1. triclinic K6CoGe2O8 (space group P-1): PBE+U volume of the unit cell 322.3 Å³, number of formula units Z 1, volume per atom 18.96 Å³
2. orthorhombic MoGeSi (space group Cmmm): PET-MAD-S 1.6 (machine-learned potential) volume of the unit cell 169.6 Å³, number of atoms in the cell 12, volume per atom 14.13 Å³
3. wurtzite aluminium nitride (space group P6_3mc): PET-OMAD-S (machine-learned potential) volume of the unit cell (4 atoms) 41.87 Å³, volume per atom 10.47 Å³
4. trigonal KTlHfF6 (space group P312): PET-MAD-S 1.6 (machine-learned potential) volume of the unit cell (Z = 1) 176.7 Å³
5. Pd (space group Fm-3m): r²SCAN volume of the unit cell 59.83 Å³, number of atoms in the cell 4
6. tetragonal Mg2BiSbN4 (space group I-4m2): PET-OMat-S (machine-learned potential) volume of the unit cell (16 atoms) 203.8 Å³
7. tetragonal SrRhZn2Ga (space group P4/mmm): r²SCAN volume of the unit cell 109.7 Å³, number of atoms in the cell 5
8. tetragonal Zr2SiAs3 (space group P-4m2): r²SCAN volume of the unit cell 111.3 Å³, number of atoms in the cell 6, volume per atom 18.55 Å³
9. cubic RhMn (space group Pm-3m): GGA-PBE (remark: not the ground state) volume of the unit cell 27.95 Å³, number of formula units Z 1
10. cubic Cu3AsSe4 (space group P-43m): HSEsol volume of the unit cell (8 atoms) 166.2 Å³
11. triclinic AlGaNP (space group P1): rVV10 volume of the unit cell (Z = 3) 190.4 Å³
12. MoPtNiAl3 (space group Amm2): r²SCAN volume of the unit cell (Z = 2) 165.7 Å³
13. B1 potassium fluoride: HSE volume of the unit cell 155.5 Å³, number of formula units Z 4
14. SrIn2P2 (space group R-3m): r²SCAN volume of the unit cell (hexagonal axes, Z = 3) 396.7 Å³, volume per atom 26.45 Å³
15. rhombohedral CsKSnI6 (space group R3): r2SCAN+rVV10 volume of the unit cell (hexagonal axes, 27 atoms) 1152 Å³
16. TlBi (space group P63/mmc): LDA volume of the unit cell 115.5 Å³, number of formula units Z 2
17. tetragonal Gd3Te2F4 (space group I4/mmm): r²SCAN volume of the unit cell (18 atoms) 352.1 Å³, volume per atom 19.56 Å³
18. cubic YNb3O3 (space group Pm-3m): r²SCAN volume of the unit cell 90.37 Å³, number of formula units Z 1
19. trigonal Sr3S2Te (space group P-3m1): GGA-PBEsol volume of the unit cell 176.9 Å³, number of formula units Z 1
20. BaSrPt2O6 (space group P3m1): r²SCAN volume of the unit cell (10 atoms) 151.6 Å³, volume per atom 15.16 Å³
21. orthorhombic SrCa2Te3 (space group Immm): PET-OMat-S+D3(BJ) (machine-learned potential) volume of the unit cell (Z = 2) 394.7 Å³
22. tetragonal lithium iron dioxide (LiFeO2) (space group P4_12_12): r2SCAN+U volume of the unit cell (Z = 4) 184.3 Å³
23. cubic MnCu2Ga (space group Fm-3m): OFR2 volume of the unit cell (Z = 4) 200.9 Å³, volume per atom 12.56 Å³
24. rhombohedral Ac4NiMn3O12 (space group R-3): r2SCAN+U volume of the unit cell (hexagonal axes, 60 atoms) 742.8 Å³
25. Rb2NaCrO4 (space group P21): r2SCAN+U volume of the unit cell 278.9 Å³, number of formula units Z 2
26. sulvanite Cu3VS4 (space group P-43m): GGA-PBEsol volume of the unit cell (Z = 1) 150.8 Å³
27. B2 PdAl: GGA-PBE volume of the unit cell (2 atoms) 29.22 Å³
28. orthorhombic MgZnBeO3 (space group Pbca): r²SCAN volume of the unit cell (48 atoms) 472.8 Å³, volume per atom 9.850 Å³
29. cubic TiCu4Cd (space group F-43m): r²SCAN volume of the unit cell 324.8 Å³, number of formula units Z 4
30. Ba4SnSi2Ge9 (space group Cm): PET-MAD-S 1.6 (machine-learned potential) volume of the unit cell 822.2 Å³, number of atoms in the cell 32
31. Sc3MgCu4 (space group Im-3m): r²SCAN volume of the unit cell (16 atoms) 265.4 Å³
32. Li2MgSnSe4 (space group Pc): SevenNet-0 (machine-learned potential) volume of the unit cell 423.5 Å³, number of formula units Z 2